Calculated properties

With r2SCAN meta-GGA, we obtain for Li$_7$Na$_{13}$As (P4/mmm) a calculated density of 1.11 g cm⁻³, a cohesive energy of the solid of 1.43 eV atom⁻¹ and a total DOS at the Fermi energy of 0.393 per eV per atom.

With r²SCAN+rVV10, we obtain for CuCa$_2$O$_2$Br$_2$ (I4/mmm) a calculated density of 4.38 g cm⁻³, an energy relative to competing phases of -17 meV per atom and a cohesive energy of the solid of 4.66 eV atom⁻¹.

Calculations on TlRb$_3$Cl$_4$ (Im$\bar{3}$m) with DD-r²SCANH with spin-orbit coupling yield a calculated band gap of 5.22 eV.

Calculations on P substituting for N (PN) (site 2 of 6) in AlGa$_5$N$_6$ (P3m1) (site fraction 1/24) with DFT (PBEsol) yield a substitution energy of 2.75 eV.

With r²SCAN+rVV10, we obtain for BiTl$_3$S$_3$ (R3m) a calculated density of 7.81 g cm⁻³, an energy relative to competing phases of 54 meV per atom and a cohesive energy of the solid of 3.11 eV atom⁻¹.

With PBEsol+DMFT at 600 K, we obtain for Fe$_3$Na$_5$O$_8$ (C2/m) (double counting: following, kelvin: 600) a magnetic-ion contribution to the states at the poorer edge of that gap of 25 %.

With r2SCAN meta-GGA, we obtain for Nb$_3$ScS$_5$ (P3m1) a magnetization M of 0.00 Bohr magnetons per atom.

With DFT (PBE), we obtain for the TiTaSi$_2$(010) surface (Cmmm) (11.4 Å thin film) a N(E) within ~0.2 eV of E$_F$ of 0.614 states/eV per atom.